* Al3GaSb4 in #215, neutral vacancy on the gallium sublattice, Ga-rich limit: r2SCAN+rVV10 E_form 2.9 eV
* AlCa2Ga3Pt4 in #115, neutral vacancy on the platinum sublattice (site 3 of 3), 30-atom supercell, elemental reference states: PET-OMAD-S (machine-learned potential) E_form 2.5 eV
* GeSi11 in P31m, neutral Li interstitial, 36-atom cell, Si-rich: rev-vdW-DF2 (remark: doubtful: it includes the strain energy of another functional's geometry) E_form 0.5 eV
* HfReSi in #189, neutral vacancy on the silicon sublattice, Wyckoff position 2d (1/3, 2/3, 0.5), Si-rich conditions: r²SCAN E_form 4.3 eV
* C3Nb2Ta3Ti in #156, neutral niobium antisite on the tantalum site (site 3 of 3), 36-atom supercell, elemental reference states: r2SCAN+rVV10 (remark: doubtful: it includes the strain energy of another functional's geometry) E_form 0.2 eV
* AsIrOY in #129, neutral nitrogen in an interstitial position, 32-atom supercell, elemental reference states: r²SCAN E_form 1.5 eV
* MgNiAu6 in P4/mmm, neutral Mg-on-Au antisite (site 1 of 2), 32-atom cell, from the pure elements: HSE06 (remark: doubtful: it includes the strain energy of another functional's geometry) E_form -1.1 eV
* Cd2SnTe5Zn2 in #8, neutral vacancy on the tellurium sublattice (next to 3 Cd and 1 Zn), 30-atom supercell, elemental reference states: r2SCAN+D3(BJ) E_form 2.7 eV
* Bi4In5Sn2 in #10, neutral vacancy on the tin sublattice, 33-atom supercell, elemental reference states: HSE06 (remark: doubtful: it includes the strain energy of another functional's geometry) E_form -0.1 eV
* Al3Ga2Zn2 in #2, neutral vacancy on the aluminum sublattice (next to 6 Al, 3 Ga and 3 Zn), 28-atom supercell, elemental reference states: HSE06 (remark: doubtful: it includes the strain energy of another functional's geometry) E_form 0.3 eV
* Ge6SiSn in #8, neutral vacancy on the germanium sublattice (site 10 of 12), 48-atom supercell, elemental reference states: BEEF-vdW (remark: doubtful: it includes the strain energy of another functional's geometry) E_form 0.1 eV
* Mo3W5 in #25, neutral vacancy on the tungsten sublattice (site 1 of 5), W-rich case, periodic cell with 32 atoms: optB88-vdW (remark: doubtful: it includes the strain energy of another functional's geometry) E_form 3.0 eV